crystal & symmetry & theory & result \\
\hline
AgAu$_2$Mg$_3$Pd$_6$ & C2/m, monoclinic & PET-OMAD-S (machine-learned potential) & volume of the unit cell (Z = 2) 371.0 Å³; volume per atom 15.46 Å³ \\
Nb4GaS8 & F-43m & PBEsol & conventional cell volume (52 atoms) 973.3 Å³ \\
WAlAs & Fdd2 & HSEsol & conventional cell volume (24 atoms) 347.5 Å³ \\
BiCoMn$_2$O$_6$ & P2$_1$/m, monoclinic & r²SCAN+U+rVV10 & unit-cell volume 436.8 Å³; number of formula units Z 4 \\
Cr$_{10}$MnW & P$\bar{1}$, triclinic & PBEsol & volume of the conventional unit cell (Z = 1) 138.1 Å³; volume per atom 11.51 Å³ \\
Si$_2$Ti$_2$V & P4/mbm, tetragonal & PET-OMAD-S (machine-learned potential) & conventional cell volume (Z = 2) 141.7 Å³ \\
Cd$_2$RuTa$_3$ & P4/mmm, tetragonal & PBEsol & unit cell volume (6 atoms) 104.9 Å³ \\
Al$_2$FeIr & I4/mmm, tetragonal & r2SCAN & conventional cell volume (Z = 8) 409.3 Å³ \\
Co$_2$Fe$_3$Ni$_6$Pd & Pmm2, orthorhombic & PBEsol & unit-cell volume (Z = 1) 131.8 Å³; volume per atom 10.98 Å³ \\
Na2HCl & P4/mbm & PET-OMAD-S (machine-learned potential) & conventional cell volume 144.8 Å³; number of atoms in the cell 8 \\
Cu$_3$InPd$_4$Sn & Cm, monoclinic & PBEsol & cell volume (18 atoms) 264.1 Å³; volume per atom 14.67 Å³ \\
Se$_2$Zr & Fm$\bar{3}$m, cubic & vdW-DF-cx & cell volume (12 atoms) 283.9 Å³; volume per atom 23.66 Å³ \\
Fe$_2$Ni & Fm$\bar{3}$m, cubic & PET-OMat-S (machine-learned potential) & unit cell volume 162.1 Å³; number of atoms in the cell 12; volume per atom 13.51 Å³ \\
BiSbTe$_3$ & R3m, rhombohedral & CHGNet 0.3.0+D3(BJ) (machine-learned potential) & volume of the conventional unit cell (hexagonal axes) 487.3 Å³; number of formula units Z 3 \\
I$_6$Na$_2$Pt & R$\bar{3}$, rhombohedral & PET-OMat-S+D3(BJ) (machine-learned potential) & volume of the unit cell (hexagonal axes, Z = 3) 901.0 Å³ \\
Ca$_3$N$_2$ & C2/m, monoclinic & r2SCAN & unit cell volume 513.6 Å³; number of atoms in the cell 30 \\
AlMgZn & Imma, orthorhombic & r2SCAN & cell volume V 207.2 Å³; number of formula units Z 4; volume per atom 17.27 Å³ \\
BiPt$_2$Ra$_6$Tl & Pmn2$_1$, orthorhombic & r²SCAN+rVV10 & volume of the conventional unit cell 849.6 Å³; number of formula units Z 2 \\
O$_5$PbSr$_3$ & P$\bar{4}$3m, cubic & MS1 & unit cell volume 171.3 Å³; number of formula units Z 1 \\
Cr3MoO12 & P4mm & PET-OMat-S (machine-learned potential) & unit cell volume (Z = 1) 239.0 Å³ \\
S$_8$TiV$_3$ & Immm, orthorhombic & r2SCAN & cell volume 430.6 Å³; number of atoms in the cell 24 \\
As$_2$CuGa$_3$Te$_2$ & C2, monoclinic & r²SCAN+rVV10 & cell volume V 396.0 Å³; number of formula units Z 2; volume per atom 24.75 Å³ \\
IrO$_2$ & P4$_2$/mnm, tetragonal & PET-OMAD-S (machine-learned potential) & unit cell volume 63.14 Å³; number of formula units Z 2 \\
C$_{10}$H$_{10}$N$_2$O$_3$ & P$\bar{1}$, triclinic & r²SCAN+rVV10 & conventional cell volume 420.5 Å³; number of atoms in the cell 50 \\